Computed values

Na2 O1 (space group R-3m) by r²SCAN -> conventional cell volume (hexagonal axes) 294.3 Å³, number of formula units Z 6
Cd3 Mg2 Te5 (space group I-4m2) by GGA-PBEsol -> unit-cell volume 676.7 Å³, number of atoms in the cell 20, volume per atom 33.84 Å³
In4Br3Cl (space group Cm) by HSE -> unit cell volume 534.7 Å³, number of formula units Z 2
Bi3 Te4 (space group R-3m) by r2SCAN+rVV10 -> unit cell volume (hexagonal axes) 723.9 Å³, number of atoms in the cell 21
C1 Lu2 (space group R-3m) by GGA-PBEsol -> unit-cell volume (hexagonal axes) 179.4 Å³, number of atoms in the cell 9
P1 Si1 Ti1 (space group P4/nmm) by r²SCAN -> cell volume V 88.46 Å³, number of atoms in the cell 6
Au1 Ba1 Mg2 Si1 (space group I4mm) by MS2 -> unit cell volume 242.9 Å³, number of atoms in the cell 10
Mo1 Pt1 S4 (space group P312) by r2SCAN+rVV10 -> unit cell volume (72 atoms) 1338 Å³
cubic perovskite BaMoO3 (space group Pm-3m) by GGA-PBEsol -> unit cell volume 64.72 Å³, number of atoms in the cell 5
Ge2Si11C (space group Imm2) by GGA-PBEsol -> unit cell volume 524.6 Å³, number of atoms in the cell 28
Na2Ag2Cl3Br (space group P4/mmm) by PET-MAD-S 1.6 (machine-learned potential) -> conventional cell volume (8 atoms) 181.6 Å³
As1 Cd3 Cl3 (space group Pnma) by r2SCAN+rVV10 -> conventional cell volume 748.2 Å³, number of atoms in the cell 28
AuCu3-type LaPb3 by SevenNet-0 (machine-learned potential) -> cell volume V (4 atoms) 123.3 Å³, volume per atom 30.82 Å³
As2 Cs1 K1 Mg2 (space group P4mm) by r2SCAN+rVV10 -> unit cell volume (6 atoms) 172.7 Å³
Ga1 O4 Ru1 (space group Cmmm) by r²SCAN -> conventional cell volume 125.3 Å³, number of formula units Z 2
CsKCa2P2 (space group P4mm) by DFT-LDA -> unit cell volume 184.5 Å³, number of atoms in the cell 6, volume per atom 30.75 Å³